crystal	space group	method	result
TaPtGa	F-43m	r²SCAN	Kurtz–Perry effective second-harmonic generation coefficient d<sub>KP</sub> 86.0 pm/V; maximum second-order NLO coefficient d for co-polarized fundamental and SH waves 117 pm/V; RI 4.292; Miller's delta 0.016 pm/V
tetragonal ordered Cd<sub>0.5</sub>Zn<sub>0.5</sub>SiAs<sub>2</sub>	#82	r²SCAN	Kurtz–Perry effective second-harmonic generation coefficient d<sub>KP</sub> 96.9 pm/V; maximum second-order NLO coefficient d for co-polarized fundamental and SH waves 132 pm/V; Miller's delta 0.089 pm/V
orthorhombic Y<sub>3</sub>AlS<sub>6</sub>	#36	r²SCAN	Kurtz–Perry effective second-harmonic generation coefficient d<sub>KP</sub> 4.24 pm/V; maximum second-order NLO coefficient d for co-polarized fundamental and SH waves 7.01 pm/V; Miller's delta 0.041 pm/V
monoclinic KBPO<sub>4</sub>F	#9	r²SCAN	Kurtz–Perry effective second-harmonic generation coefficient d<sub>KP</sub> 0.47 pm/V; maximum second-order NLO coefficient d for co-polarized fundamental and SH waves 0.70 pm/V; Miller's delta 0.243 pm/V